RuTiLa₂O₆ in No. 123
functional: SevenNet-0 (machine-learned potential)
cell volume V (10 atoms): 125.4 Å³

fcc Pd
functional: AM05
cell volume V: 58.22 Å³
number of atoms in the cell: 4

CoAg in R-3m
functional: EAM (force field)
cell volume V (hexagonal axes): 85.78 Å³
number of atoms in the cell: 6
volume per atom: 14.30 Å³

C₁₆H₂₀CuN₄O₆ in No. 2
functional: r2SCAN+rVV10
cell volume V: 417.8 Å³
number of atoms in the cell: 47

fcc Li
functional: DFT-r2SCAN
cell volume V (4 atoms): 83.99 Å³

PtV₃GeSi₃ in No. 99
functional: DFT-PBEsol
cell volume V: 105.9 Å³
number of formula units Z: 1
volume per atom: 13.24 Å³

RaBa2Sb2 in P-3m1
functional: DFT-r2SCAN
cell volume V (5 atoms): 230.2 Å³

Zn₂CdHgTeSe₃ in No. 6
functional: DFT-PBEsol
cell volume V: 426.8 Å³
number of formula units Z: 2